Calculations on tetragonal PdNi4Cu4 (space group I4/mmm) with DFT (PBEsol) yield a conventional cell volume of 202.9 Å³, a number of atoms in the cell of 18 and a volume per atom of 11.27 Å³. Calculations on orthorhombic SrPbCuO2F2 (space group Cmcm) with SevenNet-0 (machine-learned potential) yield a conventional cell volume (Z = 4) of 425.9 Å³. Calculations on cubic Ba2LaFeO6 (space group Fm-3m) with r2SCAN+U yield a conventional cell volume (Z = 4) of 594.0 Å³ and a volume per atom of 14.85 Å³. Calculations on rhombohedral CsLaCo2Br8 (space group R-3) with r2SCAN+U+rVV10 yield a conventional cell volume (hexagonal axes, 36 atoms) of 1194 Å³. Calculations on tetragonal LaFePtGa2 (space group I-4m2) with MACE-MPA-0 (machine-learned potential) yield a conventional cell volume (Z = 2) of 191.3 Å³ and a volume per atom of 19.13 Å³. Calculations on orthorhombic Zn3STe2 (space group Cmc2_1) with PET-OMAD-S (machine-learned potential) yield a conventional cell volume (24 atoms) of 592.9 Å³. Calculations on monoclinic scandium dioxide (ScO2) (space group C2/m) with MS0 yield a conventional cell volume (Z = 4) of 129.1 Å³. Calculations on YBi3S4Se2 (space group Pm) with HSE06+D3(BJ) yield a conventional cell volume (10 atoms) of 256.1 Å³. Calculations on triclinic CsScHf7O16 (space group P1) with r2SCAN0 yield a conventional cell volume of 373.8 Å³ and a number of atoms in the cell of 25. Calculations on monoclinic Li6NBr3 (space group C2/m) with SevenNet-l3i5+D3(BJ) (machine-learned potential) yield a conventional cell volume of 350.2 Å³ and a number of formula units Z of 2. With r2SCAN+rVV10, we obtain for AuCl (space group P42/ncm) a conventional cell volume of 389.3 Å³ and a number of formula units Z of 8. Calculations on L12 CrPd3 with MACE-MPA-0 (machine-learned potential) yield a conventional cell volume of 60.41 Å³ and a number of formula units Z of 1. With DFT (PBEsol), we obtain for monoclinic Cr3MnTe4 (space group P2/m) a conventional cell volume of 170.7 Å³ and a number of formula units Z of 1. Calculations on tetragonal CaAu4Hg2 (space group I4/mmm) with DFT (PBEsol) yield a conventional cell volume of 283.7 Å³, a number of atoms in the cell of 14 and a volume per atom of 20.26 Å³. With r2SCAN+rVV10, we obtain for monoclinic CaHAsO4·2H2O (space group Cc) a conventional cell volume (Z = 4) of 505.4 Å³ and a volume per atom of 9.720 Å³. With optB86b-vdW, we obtain for Pd3TeSe5 (space group P3m1) a conventional cell volume of 185.4 Å³ and a number of atoms in the cell of 9.